DFT results

| Crystal | Space group | Functional | Result |
|---|---|---|---|
| β-SeCl4 | - | optB88-vdW | unit cell volume (Z = 16) 2126 Å³ |
| trigonal Ga3AlPAs3 | P3m1, trigonal | optB88-vdW | unit cell volume 185.5 Å³; number of atoms in the cell 8; volume per atom 23.19 Å³ |